Simulation summary

At the r²SCAN level, the scandium beryllium boride ScBeB₄ (Pbam, No. 55) shows a PDOS(EF) of scandium 3d orbitals per eV per atom of Sc of 0.24 and a PDOS(EF) of boron 2p orbitals per eV per atom of B of 0.072.